At the r2SCAN meta-GGA level, BaCoIrAs2 [I-4m2] shows a formation energy per atom of -0.69 eV/atom. At the r²SCAN+rVV10 level, Sn2O(C4O4)·H2O [C2/m] shows an electric field gradient (EFG) Vzz at hydrogen nuclei of 2.90 ×10²¹ V/m², an EFG asymmetry parameter η at the H site of 0.16, a modulus of the hydrogen nuclear quadrupole coupling e²Qq/h of 0.200 MHz and a highest zero-field quadrupole resonance frequency of the H nuclei of 0.158 MHz. At the r2SCAN meta-GGA level, Ta2Te [C2/m] shows a Re(ε) at 633 nm of 3.2 and an Im(ε) at 633 nm of 20. According to r2SCAN meta-GGA, LaSc2Ir2 [I4/mmm] (remark: elastically unstable) has a single-crystal elastic constant C11 of 143 GPa, a single-crystal elastic constant C12 of 85.2 GPa, a single-crystal elastic constant C13 of 91.2 GPa, a single-crystal elastic constant C33 of 186 GPa, a single-crystal elastic constant C44 of -8.3 GPa and a single-crystal elastic constant C66 of 44.2 GPa. According to r²SCAN shifted to the HSE06 gap, Na2ReO3 [P6_3/mcm] has a refractive index in the long-wavelength limit of 2.14, an ε∞ of 4.58, an optical constant n at 589 nm of 2.28, a double refraction at long wavelengths of 0.444, a birefringence (λ = 589 nm) of 0.656 and a threshold energy for direct absorption of 1 per micrometer of 3.35 eV. At the r2SCAN meta-GGA level, La2CuTiO6 [P2_1/c] shows a conduction-band effective mass along b of 1.4 m_0 and a me* along a of 1.5 m_0. At the r²SCAN+rVV10 shifted to the HSE06 gap level, CsBaSb [P6_3/mmc] shows an index of refraction at 589 nm for light polarized perpendicular to the c-axis of 3.76 and a refractive index nc at 589 nm of 3.72. At the r2SCAN meta-GGA level, RhPt5 [Cmmm] ((010) plane strained biaxially by -1.5%) shows a largest Pt–ligand distance in the first coordination shell of 2.809 Å and an out-of-plane strain normal to (010) of 1.955 %. At the DFT-LDA level, AlB2-type ZrB2 (-2% [0001] uniaxial strain) shows a calculated bandgap of 0.00 eV. According to r2SCAN meta-GGA, PuO2Cl2 [Pnma] has an E_hull of 0.0 meV per atom, a crystal binding energy relative to isolated atoms of 4.52 eV/atom, a density of 5.33 g/cm³ and a formation energy E_f calculated with spin–orbit coupling (SOC) of -2.271 eV/atom. According to r2SCAN meta-GGA, NaEuBO3 [C2/m] has an E_hull of 0.0 meV per atom, a crystal binding energy relative to isolated atoms of 5.71 eV/atom and a density of 5.36 g/cm³. According to PBEsol, at the ground state's structure, gamma-Ca2SiO4 [Pnma] has an estimated energy of the trivalent cerium 5d state below the bottom of the conduction band of 1.23 eV.